Computed values

Formula & Space group & System & Method & Remark & Result & measured \\
\hline
TaNi$_{2}$Te$_{2}$Se & P2$_{1}$/m & - & r2SCAN+rVV10 & - & ħω_p 1.76 eV; r.m.s. Fermi speed 2.31 ×10⁵ m/s; ρλ 39.9 ×10⁻¹⁶ Ω m²; minimum unscreened plasma frequency 1.07 eV; largest intraband plasma frequency 2.46 eV; ρ × λ (best axis) 21.9 ×10⁻¹⁶ Ω m² & - \\
TiNiCuIn (111) surface & F$\bar{4}$3m & terminated by a half layer of Cu, with In beneath and, on the other side, terminated by a half layer of Cu, with Ti beneath & DFT (r2SCAN) & - & γ$_{avg}$ 1.87 J m⁻²; mean direction-averaged surface stress (tensile positive) 2.4 N/m & - \\
Eu$_{3}$(BO$_{3}$)$_{2}$ & C2/c & - & r2SCAN shifted to the HSE06 gap & - & static refractive index n(0) 1.97; high-frequency dielectric constant 3.89; real refractive index (589 nm) 2.11; static electronic birefringence 0.083; refractive-index anisotropy at 589 nm 0.100; direct absorption edge (α = 1 μm⁻¹) 2.70 eV & - \\
Ca6RhAu5 & Immm & - & DFT (r2SCAN) & - & ħω_p 5.45 eV; r.m.s. Fermi speed 6.53 ×10⁵ m/s; ρλ 11.9 ×10⁻¹⁶ Ω m²; minimum unscreened plasma frequency 5.34 eV; largest intraband plasma frequency 5.64 eV; ρ × λ (best axis) 11.2 ×10⁻¹⁶ Ω m² & - \\
Pr$_{2}$MoB$_{2}$O$_{9}$ & P$\bar{1}$ & - & DFT (r2SCAN) & - & Pugh ratio (K/G) 2.14; longitudinal sound velocity 5.35 km/s; transverse speed of sound 2.87 km/s; mean acoustic wave velocity 3.20 km/s; Debye temperature 406 K; theoretical minimum κ$_{L}$ 1.1 W m-1 K-1 & - \\
Y3CoNi2 & P4/mmm & - & DFT (r2SCAN) & - & K$_{0}$ 84 GPa & - \\
AuCu3-type YTl$_{3}$ & - & - & DFT (r2SCAN) & - & net magnetization 0.0 μB/atom & - \\
VPO5 & P4/nmm & started as P4/nmm & DFT (LDA) & doubtful: it includes the strain energy of another functional's geometry & formation energy from the elements -2.6 eV atom⁻¹ & VPO5 (phase not stated): formation enthalpy = -1658.5 kJ/mol (298 K) \\
LiFeCr4O8 & F-43m & - & r2SCAN+U & - & square root of the per-axis mean-square displacement (MSD) of Li at 0 K 0.078 Å; square root of the per-axis mean-square displacement (MSD) of Fe at 0 K 0.038 Å; square root of the per-axis mean-square displacement (MSD) of Cr at 0 K 0.036 Å; square root of the per-axis mean-square displacement (MSD) of O at 0 K 0.050 Å & - \\
CaZnSi$_{2}$O$_{6}$ & C2/c & - & DFT (r2SCAN) & - & d$_{NN}$(Si–O) 1.61 Å; d$_{NN}$(Zn–O) 1.90 Å; d$_{NN}$(Ca–O) 2.28 Å & - \\
SiAs$_{4}$Se$_{8}$ (100) surface & F$\bar{4}$3m & As$_{2}$Se$_{4}$-terminated, with Si beneath & r2SCAN+rVV10 & - & surface energy σ 0.3 J m⁻² & - \\
ordered K$_{2}$Sn$_{0.5}$Si$_{0.5}$Se$_{3}$ & P1 & - & r2SCAN+rVV10 & - & electron DOS mass m$_{de}$ 1.3 m₀; electron effective density of states (Nc) at 300 K 3.9e+19 cm⁻³; energy of the next conduction band above the lowest one 0.71 eV; hole effective mass 4.0 m₀; hole DOS effective mass 7.2 m₀; effective density of states for holes at T = 300 K 4.8e+20 cm⁻³ & - \\